DFT results

When the magnesium zirconium nitride Mg2ZrN2 (P-3m1) is calculated with r2SCAN+rVV10, the energy above the ground-state hull is 97 meV/atom, the cohesive energy of the solid is 5.08 eV/atom, the DOS at the Fermi level is 0.24 per eV per atom, the bare electronic specific heat coefficient γ is 2.75 mJ/(mol K²) and the mass density is 4.10 g cm⁻³.

When HfNb2Pd intermetallic (P4mm) is calculated with r2SCAN, the energy above the ground-state hull is 103 meV/atom, the cohesive energy of the solid is 6.07 eV/atom, the DOS at the Fermi level is 0.77 per eV per atom, the bare electronic specific heat coefficient γ is 7.24 mJ/(mol K²), the mass density is 10.82 g cm⁻³ and the heat of formation with spin-orbit effects included is -0.241 eV/atom.

We ran r2SCAN on Fe5Al6 intermetallic (Immm) and found that its energy above the ground-state hull is 48 meV/atom, its cohesive energy of the solid is 4.28 eV/atom, its DOS at the Fermi level is 0.40 per eV per atom, its bare electronic specific heat coefficient γ is 10.3 mJ/(mol K²) and its mass density is 5.02 g cm⁻³.

When MgGa5 (Cmmm) is calculated with r2SCAN, the energy above the ground-state hull is 109 meV/atom, the cohesive energy of the solid is 2.62 eV/atom, the DOS at the Fermi level is 0.36 per eV per atom, the bare electronic specific heat coefficient γ is 5.04 mJ/(mol K²) and the mass density is 5.77 g cm⁻³.

When HfRhGa5 intermetallic (P4/mmm) is calculated with r2SCAN, the energy above the ground-state hull is 0.0 meV/atom, the cohesive energy of the solid is 4.20 eV/atom, the DOS at the Fermi level is 0.30 per eV per atom, the bare electronic specific heat coefficient γ is 5.04 mJ/(mol K²), the mass density is 8.97 g cm⁻³ and the heat of formation with spin-orbit effects included is -0.483 eV/atom.

We ran r2SCAN on the zirconium chromium silicide ZrCrSi2 (Pbam) and found that its energy above the ground-state hull is 37 meV/atom, its cohesive energy of the solid is 5.20 eV/atom, its DOS at the Fermi level is 0.43 per eV per atom, its bare electronic specific heat coefficient γ is 4.04 mJ/(mol K²) and its mass density is 5.47 g cm⁻³.

We ran r2SCAN+U on Cu3Mn(PO4)4 (Pm) and found that its energy above the ground-state hull is 70 meV/atom, its DOS at the Fermi level is 0.07 per eV per atom, its bare electronic specific heat coefficient γ is 4.1 mJ/(mol K²) and its mass density is 3.44 g cm⁻³.

We ran r2SCAN on Ba3In2Sn2 intermetallic (Immm) and found that its energy above the ground-state hull is 18 meV/atom, its cohesive energy of the solid is 3.24 eV/atom, its DOS at the Fermi level is 0.35 per eV per atom, its bare electronic specific heat coefficient γ is 5.81 mJ/(mol K²), its mass density is 5.42 g cm⁻³ and its heat of formation with spin-orbit effects included is -0.751 eV/atom.

We ran r2SCAN on Ca2Mg6In3 (P-62m) and found that its energy above the ground-state hull is 92 meV/atom, its cohesive energy of the solid is 2.15 eV/atom, its DOS at the Fermi level is 0.51 per eV per atom, its bare electronic specific heat coefficient γ is 13.2 mJ/(mol K²) and its mass density is 3.20 g cm⁻³.

When Ba8SrCa2 intermetallic (C2/m) is calculated with r2SCAN, the energy above the ground-state hull is 4 meV/atom, the cohesive energy of the solid is 2.03 eV/atom, the DOS at the Fermi level is 0.69 per eV per atom, the bare electronic specific heat coefficient γ is 18.0 mJ/(mol K²) and the mass density is 3.09 g cm⁻³.

When the magnesium hafnium zirconium nitride MgHf3Zr4N8 (R-3m) is calculated with r2SCAN, the energy above the ground-state hull is 36 meV/atom, the cohesive energy of the solid is 6.97 eV/atom, the DOS at the Fermi level is 0.27 per eV per atom, the bare electronic specific heat coefficient γ is 10.2 mJ/(mol K²), the mass density is 9.21 g cm⁻³ and the heat of formation with spin-orbit effects included is -1.856 eV/atom.

When Cr5Ge3C (P63/mcm) is calculated with r2SCAN, the energy above the ground-state hull is 61 meV/atom, the cohesive energy of the solid is 4.04 eV/atom, the DOS at the Fermi level is 0.60 per eV per atom, the bare electronic specific heat coefficient γ is 12.60 mJ/(mol K²) and the mass density is 6.94 g cm⁻³.

When SrYAg2 intermetallic (P4/mmm) is calculated with r2SCAN, the energy above the ground-state hull is 36 meV/atom, the cohesive energy of the solid is 3.18 eV/atom, the DOS at the Fermi level is 0.86 per eV per atom, the bare electronic specific heat coefficient γ is 8.12 mJ/(mol K²) and the mass density is 6.12 g cm⁻³.

When Ti3SiC (Cmcm) is calculated with r2SCAN, the energy above the ground-state hull is 8 meV/atom, the cohesive energy of the solid is 6.13 eV/atom, the DOS at the Fermi level is 0.61 per eV per atom, the bare electronic specific heat coefficient γ is 7.15 mJ/(mol K²) and the mass density is 4.51 g cm⁻³.

We ran r2SCAN on the hafnium zirconium silver nitride HfZr2AgN (P4/mmm) and found that its energy above the ground-state hull is 68 meV/atom, its cohesive energy of the solid is 5.89 eV/atom, its DOS at the Fermi level is 0.46 per eV per atom, its bare electronic specific heat coefficient γ is 5.45 mJ/(mol K²), its mass density is 9.12 g cm⁻³ and its heat of formation with spin-orbit effects included is -0.810 eV/atom.

We ran r2SCAN on Mn2MoGa intermetallic (P4/mmm) and found that its energy above the ground-state hull is 119 meV/atom, its cohesive energy of the solid is 3.79 eV/atom, its DOS at the Fermi level is 0.60 per eV per atom, its bare electronic specific heat coefficient γ is 5.68 mJ/(mol K²) and its mass density is 7.87 g cm⁻³.